InSb3Se3Te3 (Cm) by PBE+D3(BJ) → unit cell volume (20 atoms) 569.2 Å³
Th2COCl2 (P-4m2) by r²SCAN → unit cell volume 119.2 Å³, number of formula units Z 1